DFT results

With PET-OMat-S (machine-learned potential), we obtain for Li3In2 (#166) a unit cell volume (hexagonal axes) of 285.4 Å³, a number of formula units Z of 3 and a volume per atom of 19.03 Å³.
Calculations on Ag5Pt (#47) with EAM (force field) yield a unit cell volume (Z = 1) of 97.90 Å³.
With DFT (LDA), we obtain for ZrTiPb2 (Pmma) a conventional cell volume of 170.8 Å³, a number of formula units Z of 2 and a volume per atom of 21.35 Å³.
Calculations on LaYSnSe (R3m) with DFT (LDA) yield a cell volume (hexagonal axes) of 331.3 Å³, a number of formula units Z of 3 and a volume per atom of 27.61 Å³.
With MS2, we obtain for hexagonal FeGe a volume of the conventional unit cell of 83.16 Å³ and a number of formula units Z of 3.
With MS0, we obtain for Sc2ZrAl6 (P6/mmm) a unit cell volume (9 atoms) of 164.5 Å³ and a volume per atom of 18.28 Å³.
Calculations on Mo3Si2O13 (#1) with DFT-r2SCAN yield a unit cell volume of 256.5 Å³, a number of atoms in the cell of 18 and a volume per atom of 14.25 Å³.
With vdW-DF3-opt2, we obtain for xenotime YPO4 (I41/amd) a unit cell volume (24 atoms) of 287.5 Å³.
Calculations on Ru3O5F (Pmn21) with DFT-PBE yield a conventional cell volume of 196.7 Å³, a number of atoms in the cell of 18 and a volume per atom of 10.93 Å³.
With DFT-r2SCAN, we obtain for Y2Sc2Cu4O4Te3Se (#107) a unit cell volume (Z = 2) of 553.7 Å³ and a volume per atom of 17.30 Å³.
Calculations on C3H20N4S10 (#42) with r2SCAN+D3(BJ) yield a unit cell volume of 2004 Å³ and a number of formula units Z of 4.
With DFT-r2SCAN, we obtain for KAuCdS2 (#13) a cell volume V of 262.0 Å³, a number of atoms in the cell of 10 and a volume per atom of 26.20 Å³.
With DFT-PBE, we obtain for BaZnOS (Cmcm) a cell volume (Z = 4) of 319.4 Å³ and a volume per atom of 19.96 Å³.
With HSE06+D3, we obtain for NiMo13S26 (R3) a unit cell volume (hexagonal axes) of 1987 Å³ and a number of atoms in the cell of 120.
With DFT-PBE, we obtain for GeAs2O4F2 (#1) a cell volume (9 atoms) of 182.2 Å³.
With HISS, we obtain for MgAuIn (#216) a volume of the conventional unit cell of 269.8 Å³ and a number of atoms in the cell of 12.
With r2SCAN+rVV10, we obtain for Fe4V2O11 (P321) a unit cell volume (17 atoms) of 201.8 Å³.
Calculations on LiGaSiSe4 (#82) with HSEsol yield a conventional cell volume of 337.1 Å³ and a number of atoms in the cell of 14.
With SCAN, we obtain for Pt (Fm-3m) a unit cell volume (4 atoms) of 59.72 Å³.
Calculations on Sr2Au2ZnSi5 (Amm2) with vdW-DF yield a volume of the unit cell of 429.9 Å³ and a number of formula units Z of 2.
With rev-vdW-DF2, we obtain for SnCdSTe (#160) a conventional cell volume (hexagonal axes, Z = 3) of 314.0 Å³.
Calculations on Cu2MgSiSe4 (#82) with DFT-HSE06 yield a unit cell volume of 357.0 Å³ and a number of atoms in the cell of 16.
With r2SCAN+D4, we obtain for rhombohedral Bi2Te3 a cell volume V (hexagonal axes) of 531.5 Å³ and a number of formula units Z of 3.
With RPBE, we obtain for BaSnS2 (#14) (remark: it relaxed far from the starting structure) a volume of the unit cell of 524.8 Å³ and a number of atoms in the cell of 16.
With r2SCAN+SOC, we obtain for PdCuPO (#129) a cell volume of 123.5 Å³ and a number of atoms in the cell of 8.
Calculations on C12H13N5O2 (P-1) with r2SCAN+rVV10 yield a unit cell volume (64 atoms) of 573.4 Å³.
Calculations on As2STe2 (#8) with r2SCAN+D3(BJ) yield a volume of the conventional unit cell (20 atoms) of 538.1 Å³ and a volume per atom of 26.91 Å³.
Calculations on Hf2TiSeS5 (P1) with rVV10 yield a cell volume V (Z = 1) of 200.3 Å³.
Calculations on Ni2TiO4 (#227) with DFT-r2SCAN yield a unit cell volume (Z = 8) of 576.7 Å³.
Calculations on Ca2Ir4ZnSi3 (P-4m2) with DFT-PBEsol yield a unit cell volume (10 atoms) of 166.7 Å³.
Calculations on In2Ga2N3As (#8) with PET-OMAD-S (machine-learned potential) yield a volume of the conventional unit cell (16 atoms) of 254.1 Å³.
With optB86b-vdW, we obtain for AgNbO3 (Pbcm) a cell volume V (Z = 8) of 489.6 Å³.